compound, symmetry, functional, result
MgHgSi2P4, I-4, "the study of doping limits (r²SCAN, against HSE06's band edges)", n-type doping limit below the conduction-band bottom 0.20 eV; p-type doping limit above the valence-band top 0.53 eV
Mg2ZnO3, "P-3m1, No. 164", "the study of doping limits (r²SCAN, against HSE06's band edges)", n-type doping limit below the conduction-band bottom 1.02 eV; p-type doping limit above the valence-band top 0.54 eV; lower doping limit 0.54 eV